Simulation summary

r2SCAN+rVV10 run on Tl₅PSe₄Br₂ (Amm2) finished: distance to the convex hull = 44 meV atom⁻¹, energy of cohesion = 2.97 eV per atom, crystal density = 6.66 g/cc, formation energy per atom including spin-orbit coupling = -0.481 eV per atom
r2SCAN+rVV10 run on Cu₂PtBr₆ (R3̄) finished: distance to the convex hull = 8 meV atom⁻¹, energy of cohesion = 2.96 eV per atom, crystal density = 5.98 g/cc, formation energy per atom including spin-orbit coupling = -0.367 eV per atom
r2SCAN+rVV10 run on Rb₃U₂NpSe₆ (C2/m) finished: distance to the convex hull = 0.0 meV atom⁻¹, energy of cohesion = 4.65 eV per atom, crystal density = 6.22 g/cc, formation energy per atom including spin-orbit coupling = -1.639 eV per atom
r²SCAN run on RbBa₂(N₃)₅ (P2/c) finished: distance to the convex hull = 49 meV atom⁻¹, energy of cohesion = 4.48 eV per atom, crystal density = 3.28 g/cc
r²SCAN run on BaGaNpO₆ (P312) finished: distance to the convex hull = 158 meV atom⁻¹, energy of cohesion = 5.53 eV per atom, crystal density = 6.28 g/cc, formation energy per atom including spin-orbit coupling = -2.661 eV per atom
r²SCAN run on Lu2O2(O2) (C2/m) finished: distance to the convex hull = 25 meV atom⁻¹, energy of cohesion = 6.53 eV per atom, crystal density = 9.47 g/cc
r2SCAN+rVV10 run on Cs₂MoO₂S₂ (C2/c) finished: distance to the convex hull = 0.0 meV atom⁻¹, energy of cohesion = 4.54 eV per atom, crystal density = 3.95 g/cc
r2SCAN+rVV10 run on Cs₂Zr₇CCl₁₈ (R3̄) finished: distance to the convex hull = 1 meV atom⁻¹, energy of cohesion = 4.85 eV per atom, crystal density = 3.76 g/cc
r2SCAN+rVV10 run on Na₄La₃ScTe₈ (R3̄m) finished: distance to the convex hull = 21 meV atom⁻¹, energy of cohesion = 4.16 eV per atom, crystal density = 4.98 g/cc, formation energy per atom including spin-orbit coupling = -1.559 eV per atom
r2SCAN+rVV10 run on Tl₂HBr₃ (C2/c) finished: distance to the convex hull = 32 meV atom⁻¹, energy of cohesion = 2.61 eV per atom, crystal density = 6.19 g/cc, formation energy per atom including spin-orbit coupling = -0.639 eV per atom
r²SCAN run on NaAg₅F₈ (C2) finished: distance to the convex hull = 12 meV atom⁻¹, energy of cohesion = 3.09 eV per atom, crystal density = 6.39 g/cc
r²SCAN run on ZnSnF₄ (C2/c) finished: distance to the convex hull = 112 meV atom⁻¹, energy of cohesion = 3.76 eV per atom, crystal density = 4.20 g/cc, formation energy per atom including spin-orbit coupling = -2.380 eV per atom
r²SCAN run on LaSe₂F (P1̄) finished: distance to the convex hull = 67 meV atom⁻¹, energy of cohesion = 4.92 eV per atom, crystal density = 5.48 g/cc
r2SCAN+U run on FeZrF₆ (P1̄) finished: distance to the convex hull = 20 meV atom⁻¹, crystal density = 3.48 g/cc
r2SCAN+U run on Na3Cr3GeO8 (R-3m) finished: distance to the convex hull = 0.0 meV atom⁻¹, crystal density = 4.36 g/cc
r2SCAN+rVV10 run on InAlTe₃ (Cc) finished: distance to the convex hull = 0.0 meV atom⁻¹, energy of cohesion = 3.25 eV per atom, crystal density = 5.13 g/cc, formation energy per atom including spin-orbit coupling = -0.467 eV per atom